DFT results

crystal	symmetry	system	method	result
beryllium zinc telluride BeZn2Te3	P3m1	under an applied pressure of 1 GPa	r2SCAN	frequency of the lowest Γ-point optical mode (negative values denote imaginary frequencies) 41.02 cm⁻¹; average high-frequency dielectric constant 7.491; n_avg (long-wavelength limit, mean over directions) 2.737; optical birefringence (extraordinary minus ordinary) 0.018
Ca2Co2BSi	Immm	(100) biaxial strain, ε∥ = -3%, ε⊥ = 0	PET-OMAD-S (machine-learned potential)	frequency of the lowest Γ-point optical mode (negative values denote imaginary frequencies) 105.3 cm⁻¹
platinum aluminum oxide PtAlO2	R-3m	-	r2SCAN	frequency of the lowest Γ-point optical mode (negative values denote imaginary frequencies) 178.5 cm⁻¹
MgZnS2	I-42d	+1% uniaxial strain along [110]	PBEsol	frequency of the lowest Γ-point optical mode (negative values denote imaginary frequencies) 97.83 cm⁻¹
strontium calcium lead telluride Sr2CaPbTe4	P2/m	+1.5% axial strain along [001] at fixed cross-section	MACE-MPA-0 (machine-learned potential)	frequency of the lowest Γ-point optical mode (negative values denote imaginary frequencies) 43.18 cm⁻¹
HCdOF	Pnma	-	HSE06	frequency of the lowest Γ-point optical mode (negative values denote imaginary frequencies) 44.54 cm⁻¹
europium oxychloride	R-3m	-	MACE-MPA-0 (machine-learned potential)	frequency of the lowest Γ-point optical mode (negative values denote imaginary frequencies) 69.44 cm⁻¹
intermetallic MgZrIrIn	F-43m	(001) biaxial strain, ε∥ = +3%, ε⊥ = 0	PBEsol	frequency of the lowest Γ-point optical mode (negative values denote imaginary frequencies) 107.2 cm⁻¹